{"formula": "HgAl2PoTe3", "sg": "Cm, monoclinic", "xc": "r2SCAN+rVV10", "volume of the unit cell (14 atoms) [Å³]": 458.9}
{"formula": "Ni5Ge3", "sg": "P-62m, hexagonal", "xc": "r2SCAN", "volume of the unit cell (Z = 2) [Å³]": 196.3}
{"formula": "W2Ru5Pt", "sg": "Amm2, orthorhombic", "xc": "HSE12", "volume of the unit cell [Å³]": 222.4, "number of atoms in the cell": 16}
{"formula": "Sn4GeSe10", "sg": "P-3m1", "xc": "MACE-MPA-0+D3(BJ) (machine-learned potential)", "volume of the unit cell [Å³]": 374.2, "number of formula units Z": 1, "volume per atom [Å³]": 24.95}
{"formula": "C15 Pt2La", "sg": "Fd-3m, cubic", "xc": "PBEsol", "volume of the unit cell (Z = 8) [Å³]": 465.3, "volume per atom [Å³]": 19.39}
{"formula": "Hf2Au", "sg": "I4/mmm, tetragonal", "xc": "PBEsol", "volume of the unit cell (Z = 2) [Å³]": 118.6}
{"formula": "KNbO3", "sg": "Pm-3m, cubic", "xc": "vdW-DF-C09", "volume of the unit cell (5 atoms) [Å³]": 63.51}
{"formula": "AlNiCu", "sg": "Imma", "xc": "PET-OMat-S (machine-learned potential)", "volume of the unit cell (Z = 4) [Å³]": 151.8}